Calculated properties

Formula  Symmetry  Functional  Result
Al4PAs2Sb  No. 6  DFT (LDA)  volume of the unit cell (8 atoms) 184.7 Å³
Ti3MoPd  No. 63  DFT (r2SCAN)  unit cell volume 313.0 Å³; number of atoms in the cell 20; volume per atom 15.65 Å³
CuRhAsO6  P-31c  DFT (r2SCAN)  unit cell volume (18 atoms) 179.8 Å³; volume per atom 9.990 Å³
purple gold (AuAl2)  -  DFT (r2SCAN)  conventional cell volume (Z = 4) 217.1 Å³; volume per atom 18.09 Å³
Y2ThRu2  C2/c  DFT (r2SCAN)  cell volume 473.0 Å³; number of formula units Z 4
Sc2SiTe  No. 166  DFT-PBEsol  unit cell volume (hexagonal axes, Z = 3) 265.8 Å³; volume per atom 22.15 Å³
AlGaSbBi  No. 24  MACE-MPA-0 (machine-learned potential)  cell volume V (16 atoms) 501.8 Å³
Cd2Zn2Se3Te  No. 25  Stillinger-Weber (force field)  unit-cell volume (8 atoms) 212.5 Å³; volume per atom 26.56 Å³
Au4LiPd2  No. 71  DFT-PBEsol  cell volume V 219.7 Å³; number of formula units Z 2
Ta2Co2AlGe  No. 115  DFT (r2SCAN)  conventional cell volume 92.46 Å³; number of atoms in the cell 6; volume per atom 15.41 Å³
Cu3Sn  No. 51  DFT-PBEsol  volume of the conventional unit cell (Z = 2) 113.9 Å³
Co2Sc2Se5  No. 8  r²SCAN+rVV10  cell volume V 2427 Å³; number of atoms in the cell 108
orthorhombic beryllium silicon nitride  No. 33  DFT (r2SCAN)  unit cell volume (Z = 4) 133.4 Å³; volume per atom 8.340 Å³
SrN3I  No. 11  PET-MAD-S 1.6+D3(BJ) (machine-learned potential)  unit cell volume 202.3 Å³; number of atoms in the cell 10
GeC  P2/m  rVV10  volume of the conventional unit cell (Z = 4) 125.1 Å³
copper cobalt germanium sulfide  No. 121  DFT (r2SCAN)  unit cell volume 290.2 Å³; number of formula units Z 2